DFT results

When Ag₂CuRhCl₆ in P1 is calculated with r²SCAN+rVV10, the distance to the convex hull is 10 meV/atom, the cohesive energy (E_coh) is 3.18 eV atom⁻¹ and the mass per unit volume is 4.73 g cm⁻³.